DFT results

According to r²SCAN+rVV10, C10H16N2O4 [P2_1/c] has a field gradient Vzz (N) of -8.98 ×10²¹ V/m², a field gradient's asymmetry (N) of 0.47, a quadrupole coupling size (N) of 4.44 MHz and a highest NQR line (N) of 3.85 MHz.